First-principles data

compound, symmetry, case, functional, ω at 50% κph accumulation [cm^-1], ω at 90% κph accumulation [cm^-1]
AlRhF6, R-3, at T = 600 K, r²SCAN, 84, 254
K2NiAs2, Cmcm, at T = 300 K, r²SCAN+rVV10, 33, 120
Ca2TiO4, Fddd, at T = 300 K, r²SCAN, 80, 205
Ta4Rh5Sb5, I-4, at 300 K, r²SCAN, 45, 107
Ca4SiP4, P4_2/nmc, at T = 600 K, r²SCAN, 60, 157
Ca3Cr3N5, P-1, at T = 300 K, r²SCAN, 58, 186
Mn2VSbO6, P2_1/c, at T = 600 K, r²SCAN+U, 67, 283
monoclinic VO2, P2_1/c, at T = 300 K, r²SCAN+U, 128, 309
Ta2VO6, C2/m, at T = 300 K, r²SCAN+U, 59, 325
CrSbSe3, P2_1/m, at T = 300 K, r²SCAN+rVV10, 34, 92
K2Mn3S4, P2/c, at T = 300 K, r²SCAN, 44, 139
Na2PdO3, C2/m, at 600 K, r²SCAN, 99, 233
Ca2FeTaO6, P2_1/c, at T = 300 K, r²SCAN+U, 76, 237
Ba2La2Se5, Cmce, at T = 300 K, r²SCAN+rVV10, 37, 108
Ba3B2S6, C2/c, at 600 K, r²SCAN+rVV10, 39, 91
BaS3, P2_12_12, at T = 300 K, r²SCAN+rVV10, 35, 106